Task: estimate the r²SCAN+rVV10 and r²SCAN result for Bi2MgTe4 in R-3m.
Answer: hole polaron coupling constant (Froehlich alpha) 0.732, h⁺ polaron binding energy 13 meV, m_pol (holes) 0.44 m0 and effective LO phonon energy ħω_LO 17 meV

Q: What does r2SCAN give for cubic La3Sc5O12 in Ia-3d?
A: The average second-order on-site IFC of La atoms is 186 N/m, the average second-order on-site IFC of Sc atoms is 307 N/m and the average second-order on-site IFC of O atoms is 165 N/m.

Q: What does r²SCAN with HSE06 band edges give for the Al_Ge defect in orthorhombic magnesium metagermanate in Pbca (site 8c at 0.19 0.03 0.84)?
A: The zero-phonon energy for electron capture at a centre of charge 0 is 3.48 eV.

Task: estimate the r2SCAN result for orthorhombic Nb6Cr5Mn in Immm.
Answer: J_s 0.24 T and P(E_F) -60 %